Calculated properties

Within r2SCAN meta-GGA, LaYSc₂O₆ in P4₂mc is found to have a total magnetic moment per atom of 0.00 μB/atom. Within r2SCAN meta-GGA, Nb₄BeC₂ in Cmcm is found to have a total magnetic moment per atom of 0.00 μB/atom. Within r2SCAN+U+rVV10, C₄H₆FeO₆ in P2₁2₁2₁ is found to have a total magnetic moment per atom of 0.00 μB/atom. HfTiCrMn₃ in R3m was studied in r2SCAN meta-GGA, where its total magnetic moment per atom equals 0.55 μB/atom. Within r2SCANh, PdBe₇Sn₈As₁₆ in I-4 is found to have a total magnetic moment per atom of 0.01 μB/atom. Li₃Cr₄O₈ in R-3m was studied in r2SCAN+U, where its total magnetic moment per atom equals 0.00 μB/atom. Cs₂HfWB₂O₉ in C222₁ was studied in r2SCAN meta-GGA, where its total magnetic moment per atom equals 0.00 μB/atom. BiPdSbO6 in P312 was studied in r2SCAN meta-GGA, where its total magnetic moment per atom equals 0.00 μB/atom.